{"formula": "cadmium germanium nitride", "sg": "I-42d", "xc": "PBEsol", "unit cell volume (Z = 4) [Å³]": 208.3, "volume per atom [Å³]": 13.02}
{"formula": "MoNi2Cu", "sg": "P4/mmm", "xc": "PBEsol", "cell volume [Å³]": 47.24, "number of atoms in the cell": 4}